| Compound | Symmetry | Theory | Remark | Threshold energy for direct absorption of 1 per micrometer [eV] | Theoretical absorption onset energy minus bandgap [eV] | Threshold energy for direct absorption of 10 per micrometer [eV] | α_dir(589 nm) [per μm] | η_max of an ideal 0.5 μm thick solar cell (direct transitions only) [%] |
|---|---|---|---|---|---|---|---|---|
| Eu1 O12 P4 Rb2 | I-4 | r2SCAN shifted to the HSE06 gap | - | 4.39 | 1.49 | 4.47 | 0.00 | 0.3 |
| Ba1 Rb2 S4 Zn2 | C2/m | r2SCAN+rVV10 shifted to the HSE06 gap | - | 3.33 | 0.28 | 4.25 | 0.00 | 2.2 |
| Mn3 Rb2 S4 | Ibam | r2SCAN+rVV10 shifted to the HSE06 gap | - | 3.60 | 0.17 | 4.05 | 0.00 | 0.9 |
| Li2UZrO6 | R3 | r2SCAN shifted to the HSE06 gap | - | 3.97 | 0.07 | 4.75 | 0.00 | 0.0 |
| C16H14CuO6 | P21/c | r2SCAN+rVV10 shifted to the HSE06 gap | - | 3.55 | 0.04 | 4.84 | 0.00 | 0.6 |
| C12H16O7 | P-1 | r2SCAN+rVV10 shifted to the HSE06 gap | - | 5.15 | 0.03 | 6.35 | 0.00 | 0.0 |
| Ba1 Ge2 La2 S8 | Cc | r2SCAN+rVV10 shifted to the HSE06 gap | - | 3.53 | 0.12 | 4.18 | 0.00 | 1.2 |
| Ce2 K3 Pr1 S6 | C2/m | r2SCAN+rVV10 shifted to the HSE06 gap | 4f levels left out | 2.96 | 0.07 | 5.36 | 0.00 | 4.3 |
| Mn1 N3 Na4 | C2/c | r2SCAN shifted to the HSE06 gap | - | 3.01 | 0.02 | 4.51 | 0.00 | 4.0 |
| Bi3 Mg2 Nb3 O14 | R-3m | r2SCAN shifted to the HSE06 gap | - | 3.69 | 0.25 | 3.91 | 0.00 | 0.6 |
| Br1 Ca1 Se1 Tl1 | R3m | r2SCAN+rVV10 shifted to the HSE06 gap | - | 3.49 | 0.53 | 3.82 | 0.00 | 1.4 |
| K1 O8 P3 | P-3 | r2SCAN shifted to the HSE06 gap | - | 7.99 | 0.71 | 8.28 | 0.00 | 0.0 |
| Cl2 H12 N4 Pt1 | I4/mmm | r2SCAN+rVV10 shifted to the HSE06 gap | - | 5.55 | 1.29 | 5.72 | 0.00 | 0.0 |
| Cs2 H4 Zn1 | Pnma | r2SCAN shifted to the HSE06 gap | - | 5.03 | 0.07 | 5.22 | 0.00 | 0.0 |
| Ag1 Li2 O4 P1 | I-42m | r2SCAN shifted to the HSE06 gap | - | 5.17 | 1.22 | 6.65 | 0.00 | 0.0 |
| C22H24O8 | P-1 | r2SCAN+rVV10 shifted to the HSE06 gap | - | 4.17 | 0.08 | 4.34 | 0.00 | 0.0 |
| TlSb3F18 | P-3 | r2SCAN+rVV10 shifted to the HSE06 gap | - | 5.16 | 0.23 | 5.67 | 0.00 | 0.0 |
| gadolinium orthoaluminate (GdAlO3) | Imma | r2SCAN shifted to the HSE06 gap | - | 5.92 | 0.07 | 6.05 | 0.00 | 0.0 |
| Cs2 F6 Pu1 | P-3m1 | r2SCAN shifted to the HSE06 gap | - | 6.89 | 2.91 | 7.66 | 0.00 | 0.0 |
| PbVO3Cl | Pnma | r2SCAN+rVV10 shifted to the HSE06 gap | - | 3.34 | 0.16 | 3.44 | 0.00 | 2.0 |
| Mn4 O15 Sr7 | P2_1/c | r2SCAN+U shifted to the HSE06 gap | - | 3.90 | 0.05 | 4.09 | 0.00 | 0.1 |
| C24H16Cl2CuN2O4 | P-1 | r2SCAN+rVV10 shifted to the HSE06 gap | - | 4.17 | 1.14 | 4.86 | 0.00 | 0.2 |
| mercury(I) azide (HgN3) | P2_1/c | r2SCAN+rVV10 shifted to the HSE06 gap | - | 3.22 | 0.10 | 3.55 | 0.00 | 2.6 |
| Cl2 H1 La1 | R3m | r2SCAN+rVV10 shifted to the HSE06 gap | - | 5.65 | 0.01 | 5.70 | 0.00 | 0.0 |